Computed values

When the cobalt nickel silicide CoNi2Si6 in Immm is calculated with DFT (PBEsol), the bulk resistivity at room temperature is 6.8 μΩ cm. When AuRhGeS4 in Imma is calculated with DFT (PBEsol), the hole effective mass m_h* harmonically averaged over directions is 0.556 m_e and the median optical excitation energy is 2.843 eV.